orthorhombic Mn3Pd7 in Cmmm, (511) slab; r²SCAN; WF 4.7 eV
TiCoAl4, (010) thin film, slab thickness of about 10 Å, indexed in the ordered cell, Al atoms nearest the surface replaced with Si; r²SCAN; WF 4.5 eV
BaPt3Au2 in P6/mmm, (11-21) surface, ending in half a plane of Pt over BaPt2Au2; r²SCAN; WF 4.3 eV
rock-salt vanadium monohydride, (111) slab; r²SCAN; WF 4.6 eV
tetragonal Mg2RhAu in P4/mmm, (110) slab, film 11.4 angstroms in thickness; PBEsol; WF 4.4 eV
Pb in Fm-3m, (100) surface; r²SCAN+rVV10; WF 4.0 eV [experiment: work function = 4.01 eV ((100) face)]
orthorhombic NdNi2In in Pmma, (101) slab, Nd-terminated, with Ni beneath; r²SCAN; WF 2.9 eV
NaTl-type LiZn in Fd-3m, (100) surface, ending in LiZn over LiZn; r²SCAN; WF 3.3 eV